At the r2SCANh level, ZrZnPN (P3m1, #156) shows a computed E<sub>g</sub>^dir of 1.61 eV, a bandgap calculated with spin–orbit coupling (SOC) of 0.60 eV, a ρ of 5.37 g/cc and an energy above the lowest-energy combination of other phases of 148 meV per atom.
According to r2SCANh, AgCdAlTe<sub>3</sub> (Cc, #9) has a computed E<sub>g</sub>^dir of 1.57 eV, a bandgap calculated with spin–orbit coupling (SOC) of 1.43 eV, a ρ of 5.43 g/cc and an energy above the lowest-energy combination of other phases of 21 meV per atom.